orthorhombic Hf6ZnC4 in Cmcm / r2SCAN / bulk resistivity times mean free path along the axis where the product is largest 44.6 ×10⁻¹⁶ Ω m²
tetragonal MnPd4Pt4 in I4/mmm / r2SCAN / bulk resistivity times mean free path along the axis where the product is largest 8.30 ×10⁻¹⁶ Ω m² / spin polarization P of the electric current 18 %
tetragonal Ta2MnRu3 in P4/mmm / r2SCAN / bulk resistivity times mean free path along the axis where the product is largest 88.8 ×10⁻¹⁶ Ω m²
orthorhombic La5Zn2N2 in Ima2 / r2SCAN+rVV10 / bulk resistivity times mean free path along the axis where the product is largest 84.5 ×10⁻¹⁶ Ω m²